Crystal; Symmetry; System; Method; Remark; Result
Mg2TeS; #156; vacant S site, at the chemical potential limit most favorable to the defect; r2SCAN+rVV10 with HSE06 band edges; further charges may be stable; "formation energy with Fermi level at valence band top (charge +2) -0.95 eV; formation energy with Fermi level at valence band top (charge +1) 0.25 eV; formation energy with Fermi level at valence band top (charge 0) 1.28 eV; formation energy with Fermi level at valence band top (charge -1) 3.81 eV; formation energy with Fermi level at valence band top (charge -2) 6.83 eV"
K2Mg2AsP; #99; Mg on the K site, 1b (0.5 0.5 0.28), allowed μi giving the lowest defect E_form; r2SCAN+rVV10 with HSE06 band edges; -; "formation energy with Fermi level at valence band top (charge +1) -0.14 eV; formation energy with Fermi level at valence band top (charge 0) 1.37 eV; formation energy with Fermi level at valence band top (charge -1) 3.37 eV"
Y4GeTe4; #12; I dopant on a Te site, Wyckoff position 4i (0.4, 0, 0.6), at the chemical potential limit that most favours the defect; r2SCAN+rVV10 with HSE06 band edges; -; "formation energy with Fermi level at valence band top (charge +1) -0.26 eV; formation energy with Fermi level at valence band top (charge 0) -0.09 eV"
zinc selenogallate (ZnGa2Se4); #111; vacant Ga site, at the chemical potential limit most favorable to the defect; r2SCAN with HSE06 band edges; further charges may be stable; "formation energy with Fermi level at valence band top (charge +1) 0.83 eV; formation energy with Fermi level at valence band top (charge 0) 1.78 eV; formation energy with Fermi level at valence band top (charge -1) 2.87 eV; formation energy with Fermi level at valence band top (charge -2) 4.33 eV; formation energy with Fermi level at valence band top (charge -3) 6.27 eV"